Calculated properties

Formula  Space group  System  Functional  Defect formation energy [eV]
Zn₆STe₅  Pm  neutral vacancy on the Te sublattice (site 2 of 5), 24-atom cell, from the pure elements  MACE-MPA-0+D3(BJ) (machine-learned potential)  3.1